Simulation summary

compound & space group & method & result \\
\hline
Ca2Rh3Au & R-3m & r2SCAN & mean atoms-in-molecules (AIM) charge on Ca 1.36 e; mean atoms-in-molecules (AIM) charge on Rh -0.63 e; mean atoms-in-molecules (AIM) charge on Au -0.83 e \\
Ca2Pt2In3Ga & Cm & r2SCAN & mean atoms-in-molecules (AIM) charge on Ca 1.40 e; mean atoms-in-molecules (AIM) charge on Pt -1.58 e; mean atoms-in-molecules (AIM) charge on In 0.09 e; mean atoms-in-molecules (AIM) charge on Ga 0.09 e \\
Ra2PBr & R-3m & r²SCAN+rVV10 & mean atoms-in-molecules (AIM) charge on Ra 1.40 e; mean atoms-in-molecules (AIM) charge on P -1.94 e; mean atoms-in-molecules (AIM) charge on Br -0.86 e \\
Ti3Pd4Sn2 & P-3m1 & r2SCAN & mean atoms-in-molecules (AIM) charge on Ti 1.26 e; mean atoms-in-molecules (AIM) charge on Pd -0.96 e; mean atoms-in-molecules (AIM) charge on Sn 0.03 e \\
Eu2(C4O4)2(C2O4)·4H2O & P2_1/c & r²SCAN+rVV10 & mean atoms-in-molecules (AIM) charge on Eu 2.18 e; mean atoms-in-molecules (AIM) charge on H 0.63 e; mean atoms-in-molecules (AIM) charge on C 1.07 e; mean atoms-in-molecules (AIM) charge on O -1.26 e \\
Hf2Ti3Bi2 & C2/m & r2SCAN & mean atoms-in-molecules (AIM) charge on Hf 0.44 e; mean atoms-in-molecules (AIM) charge on Ti 0.69 e; mean atoms-in-molecules (AIM) charge on Bi -1.47 e \\
Ni2UO2(PO4)2 & C2/m & r²SCAN+U & mean atoms-in-molecules (AIM) charge on Ni 1.43 e; mean atoms-in-molecules (AIM) charge on U 3.17 e; mean atoms-in-molecules (AIM) charge on P 3.90 e; mean atoms-in-molecules (AIM) charge on O -1.38 e \\
SrAgTe2S4 & I-42m & r2SCAN & mean atoms-in-molecules (AIM) charge on Ag 0.43 e; mean atoms-in-molecules (AIM) charge on Sr 1.59 e; mean atoms-in-molecules (AIM) charge on Te 0.70 e; mean atoms-in-molecules (AIM) charge on S -0.86 e \\
RbGaAl2Br8 & R-3 & r²SCAN+rVV10 & mean atoms-in-molecules (AIM) charge on Rb 0.88 e; mean atoms-in-molecules (AIM) charge on Ga 0.72 e; mean atoms-in-molecules (AIM) charge on Al 2.36 e; mean atoms-in-molecules (AIM) charge on Br -0.79 e \\
La3MgN & Pm-3m & r²SCAN+rVV10 & mean atoms-in-molecules (AIM) charge on La 0.93 e; mean atoms-in-molecules (AIM) charge on Mg -0.93 e; mean atoms-in-molecules (AIM) charge on N -1.87 e \\
Hf5TaSi4 & P4/m & r2SCAN & mean atoms-in-molecules (AIM) charge on Hf 1.24 e; mean atoms-in-molecules (AIM) charge on Ta 0.28 e; mean atoms-in-molecules (AIM) charge on Si -1.62 e \\
Hf3Zr7Ga3Sb3 & P-62m & r2SCAN & mean atoms-in-molecules (AIM) charge on Hf 0.96 e; mean atoms-in-molecules (AIM) charge on Zr 1.07 e; mean atoms-in-molecules (AIM) charge on Ga -1.65 e; mean atoms-in-molecules (AIM) charge on Sb -1.81 e \\
Ac3MoN5 & I4/mcm & r2SCAN & mean atoms-in-molecules (AIM) charge on Ac 2.04 e; mean atoms-in-molecules (AIM) charge on Mo 2.07 e; mean atoms-in-molecules (AIM) charge on N -1.64 e \\
Ca4BiSbN & I4mm & r²SCAN+rVV10 & mean atoms-in-molecules (AIM) charge on Ca 1.39 e; mean atoms-in-molecules (AIM) charge on Bi -1.76 e; mean atoms-in-molecules (AIM) charge on Sb -1.88 e; mean atoms-in-molecules (AIM) charge on N -1.92 e \\
LuGaSe2 & R-3m & r²SCAN+rVV10 & mean atoms-in-molecules (AIM) charge on Lu 1.88 e; mean atoms-in-molecules (AIM) charge on Ga 0.59 e; mean atoms-in-molecules (AIM) charge on Se -1.24 e \\
Y3Zn4Ga4 & Immm & r2SCAN & mean atoms-in-molecules (AIM) charge on Y 1.66 e; mean atoms-in-molecules (AIM) charge on Zn -0.44 e; mean atoms-in-molecules (AIM) charge on Ga -0.80 e \\